Calculated properties

## Ca₂BiIO₆ in R3
GAM results
electron effective mass: 0.79 electron masses